Computed values

LaAsTe in P4/nmm by r2SCAN+rVV10 => average partial charge on lanthanum by Bader partitioning 1.64 e, average partial charge on arsenic by Bader partitioning -0.63 e, average partial charge on tellurium by Bader partitioning -1.01 e
fergusonite YNbO4 in C2/c by DFT (r2SCAN) => stiffness coefficient c44 56.3 GPa, stiffness coefficient c55 84.2 GPa, stiffness coefficient c66 54.9 GPa, stiffness coefficient c15 27.5 GPa, stiffness coefficient c25 -2.3 GPa, stiffness coefficient c35 -24.9 GPa
GeSb4S7 in P21/m, S on Ge's site, in the growth that favours it most by r2SCAN+rVV10 with HSE06 band edges (remark: further charges may be stable) => formation energy with the Fermi level at midgap 1.58 eV
VFe2Al in Fm-3m by DFT-PBEsol => density of electronic states g(E) within roughly 0.2 eV on either side of the Fermi level 0.107 states/eV per atom, Voigt–Reuss–Hill shear modulus 148.8 GPa, E_VRH 370.1 GPa, C11 445.3 GPa, C12 137.6 GPa, C44 145.6 GPa
orthorhombic Rh2S3(001)/orthorhombic Ag2SeO4(011) interface by r2SCAN+rVV10 with HSE06 band edges => valence band offset ΔE_v (positive if lower in the substrate) 0.74 eV, conduction band offset ΔE_c (positive if lower in the substrate) -0.15 eV
orthorhombic GaInFeO4 in Imma, neutral gallium vacancy, 28-atom cell, chemical potentials of the pure elements by DFT (r2SCAN) (remark: doubtful) => E_f 2.76 eV
orthorhombic La2SrTe4 in Imma by r2SCAN+SOC => VB spin splitting 0.00 meV, valence-band linear Rashba/Dresselhaus spin-splitting coefficient 0.00 eV Å, magnitude of the conduction-band spin splitting 0.00 meV, conduction-band spin-splitting coefficient α 0.00 eV Å
Y3Pd4Sn4 in Immm by DFT (r2SCAN) => reflectivity at 450 nm 49 %, reflectivity at 550 nm 45 %, reflectivity at 633 nm 48 %, reflectivity at 650 nm 47 %